First-principles data

Compound; Symmetry; Method; Remark; Result
rhombohedral Ba2RhCu; R3m; r2SCAN+rVV10; -; "energy above the convex hull 0.0 meV/atom; atomisation energy per atom 3.77 eV atom⁻¹; density of states at the Fermi level 0.33 per eV per atom; γ_band 3.16 mJ/(mol K²); calculated density 5.31 g cm⁻³"
orthorhombic Y4Ni3Au; Pmm2; r2SCAN; -; "energy above the convex hull 19 meV/atom; atomisation energy per atom 4.73 eV atom⁻¹; density of states at the Fermi level 0.68 per eV per atom; γ_band 12.88 mJ/(mol K²); calculated density 7.19 g cm⁻³; formation enthalpy with spin-orbit coupling -0.513 eV atom⁻¹"
monoclinic Na3PuTi2S6; C2/m; r2SCAN; -; "energy above the convex hull 30 meV/atom; atomisation energy per atom 4.48 eV atom⁻¹; density of states at the Fermi level 0.20 per eV per atom; γ_band 5.5 mJ/(mol K²); calculated density 4.11 g cm⁻³; formation enthalpy with spin-orbit coupling -1.682 eV atom⁻¹"
orthorhombic PrNi3In6; Pmmn; r2SCAN; -; "energy above the convex hull 9 meV/atom; density of states at the Fermi level 0.42 per eV per atom; γ_band 9.8 mJ/(mol K²); calculated density 8.39 g cm⁻³"
hexagonal SmRhSn; P-62m; r2SCAN; 4f levels left out; "energy above the convex hull 0.0 meV/atom; density of states at the Fermi level 0.80 per eV per atom; γ_band 5.67 mJ/(mol K²); calculated density 9.50 g cm⁻³; formation enthalpy with spin-orbit coupling -0.938 eV atom⁻¹"
tetragonal BaCuIn6; P4/mmm; r2SCAN; -; "energy above the convex hull 26 meV/atom; atomisation energy per atom 2.86 eV atom⁻¹; density of states at the Fermi level 0.24 per eV per atom; γ_band 4.64 mJ/(mol K²); calculated density 6.98 g cm⁻³"
G-phase Hf6Co7Al16; -; r2SCAN; -; "energy above the convex hull 0.0 meV/atom; atomisation energy per atom 4.97 eV atom⁻¹; density of states at the Fermi level 0.56 per eV per atom; γ_band 38.0 mJ/(mol K²); calculated density 7.50 g cm⁻³; formation enthalpy with spin-orbit coupling -0.537 eV atom⁻¹"
Y3Ni2Si3; Cmcm; r2SCAN; -; "energy above the convex hull 11 meV/atom; atomisation energy per atom 5.31 eV atom⁻¹; density of states at the Fermi level 0.31 per eV per atom; γ_band 5.84 mJ/(mol K²); calculated density 5.34 g cm⁻³"